DFT results

Within PET-MAD, anharmonic (SCPH), on a structure that the potential relaxed and DFT didn't, KB2F7 (Pca21) (temperature: 77) is found to have a vibrational free energy at 77 K from SCPH with a machine-learned potential of 78.4 meV atom⁻¹ and a lattice vibrational entropy at T = 77 K (SCPH, ML force field) of 74 J/(mol K).